PaKP2 in R-3m by r2SCAN+rVV10 → avg. Bader vol. (K) 21.9 Å^3, avg. Bader vol. (Pa) 20.9 Å^3, avg. Bader vol. (P) 33.5 Å^3
Sn2Cu6Ca in P4/mmm by r²SCAN → avg. Bader vol. (Ca) 14.9 Å^3, avg. Bader vol. (Cu) 13.8 Å^3, avg. Bader vol. (Sn) 27.3 Å^3
Na2CrCO7S in P21/m by r2SCAN+U → avg. Bader vol. (Na) 9.1 Å^3, avg. Bader vol. (Cr) 11.3 Å^3, avg. Bader vol. (C) 3.5 Å^3, avg. Bader vol. (S) 3.6 Å^3, avg. Bader vol. (O) 16.7 Å^3
Ba3Ge4 in Cmmm by r²SCAN → avg. Bader vol. (Ba) 30.2 Å^3, avg. Bader vol. (Ge) 32.6 Å^3
TiP3TeO12 in R3c by r²SCAN → avg. Bader vol. (Ti) 6.8 Å^3, avg. Bader vol. (P) 2.8 Å^3, avg. Bader vol. (Te) 10.7 Å^3, avg. Bader vol. (O) 16.4 Å^3
NiY2B10 in Pbam by r²SCAN → avg. Bader vol. (Y) 13.9 Å^3, avg. Bader vol. (Ni) 11.2 Å^3, avg. Bader vol. (B) 8.8 Å^3
Ru2ZrY in P4/mmm by r²SCAN → avg. Bader vol. (Y) 13.4 Å^3, avg. Bader vol. (Zr) 14.0 Å^3, avg. Bader vol. (Ru) 22.9 Å^3
Sc2ZrCo in Imm2 by r²SCAN → avg. Bader vol. (Sc) 13.5 Å^3, avg. Bader vol. (Zr) 25.6 Å^3, avg. Bader vol. (Co) 26.8 Å^3